Formula  Symmetry  Case  Theory  Remark  Result
NiS2  R-3m  -  r²SCAN+rVV10  -  ε2 at 3 eV excluding the intraband (Drude) term 9.8; ε2 at 5 eV excluding the intraband (Drude) term 4.6
CuIn₄  Im3̄m, no. 229  -  PET-OMat-S (machine-learned potential)  -  ΔEf 0.1 eV/atom
CrO₆PaSi  P3̄1c, no. 163  -  r²SCAN+U  -  electron density-of-states effective mass 7.3 m_0; 300 K effective density of conduction-band states NC 4.9e+20 cm^-3; ΔE to next CB (same spin) 0.03 eV; effective hole mass 3.7 m_0; m*_DOS,h 5.8 m_0; hole effective density of states (Nv) at 300 K 3.5e+20 cm^-3
amorphous Si76Zr24 oxide  -  -  r²SCAN+rVV10  a learned potential made the glass; the cells have voids  optical dielectric constant 2.60; εs 6.60
As₂CdGe₂  R3̄m, no. 166  -  r²SCAN+rVV10  -  lowest optical phonon frequency at Γ (imaginary shown as negative) 69.78 cm⁻¹
C₂Ga₂Mn₃Ti  P3m1, no. 156  -  r2SCAN  -  real dielectric function ε1(633 nm) 7.7; imaginary part of the dielectric function at 633 nm 25
Na6WN4  P42/nmc  -  r2SCAN  -  V/N 14 Å³ per atom
Mg₂S₄SeZn₃  I4̄m2, no. 119  vacant Zn site, site 2a at 0 0 0  r²SCAN with HSE06 band edges  further charges may be stable  unpaired-electron count n_unp at a net charge of +4 0.00; unpaired-electron count n_unp at a net charge of +2 0.00; unpaired-electron count n_unp at a net charge of 0 0.00; unpaired-electron count n_unp at a net charge of -1 1; unpaired-electron count n_unp at a net charge of -2 0.00
AsMnNiO₆  P3̄1c, no. 163  -  HSE06  -  calculated energy gap for one spin direction 4.00 eV
BaIr2B2  I4/mmm  -  HSE06 with spin–orbit coupling  -  intrinsic conductivity per unit relaxation time (σ/τ) at T = 300 K 210 ×10¹⁸ per Ω m s; intrinsic conductivity per unit relaxation time (σ/τ) at T = 600 K 210 ×10¹⁸ per Ω m s; intrinsic conductivity per unit relaxation time (σ/τ) at T = 900 K 210 ×10¹⁸ per Ω m s
ordered Sr₀.₈Ca₀.₂O  I4/m, no. 87  H interstitial, in the growth that favours it most  r²SCAN with HSE06 band edges  -  ΔEf(q = +1) with the Fermi energy at the VBM -1.33 eV; ΔEf(q = -1) with the Fermi energy at the VBM 5.38 eV
Co₂IrPa  P4/mmm, no. 123  -  r2SCAN  -  nearest-neighbour bond length d(Co–Ir) 2.76 Å; nearest-neighbour bond length d(Pa–Co) 2.76 Å